NbWS₄ (No. 1), neutral tungsten vacancy, 36-atom supercell, referenced to the pure elements by r²SCAN (remark: doubtful: it includes the strain energy of another functional's geometry) => formation energy 6.05 eV
Mg₅Au₆Ga (No. 12), neutral magnesium vacancy (next to 8 Au and 6 Mg), 24-atom supercell, referenced to the pure elements by HSE06 (remark: doubtful: it includes the strain energy of another functional's geometry) => formation energy 1.56 eV
SrBi6V4O20 (P-1), neutral O vacancy, site 2i at 0.33 0.91 0.9, O-rich by r²SCAN => formation energy 3.68 eV
LaHfNbN3 (P21/m), neutral Nb vacancy, 24-atom cell, from the pure elements by MACE-MPA-0 (machine-learned potential) => formation energy 2.78 eV
Sc2Cr4Si5 (Ibam), neutral Si vacancy, site 8j at 0.08 0.56 0, Si-rich by r²SCAN => formation energy 1.77 eV
InGa₃Te₄ (No. 186), neutral tellurium vacancy, tellurium-rich environment by r2SCAN+rVV10 => formation energy 1.60 eV
CdAlBiTe (No. 160), neutral tellurium vacancy, tellurium-rich environment by r2SCAN+rVV10 => formation energy 2.70 eV
TlTaOBr2Cl2 (C2), neutral O vacancy, O-rich by r2SCAN+rVV10 => formation energy 6.14 eV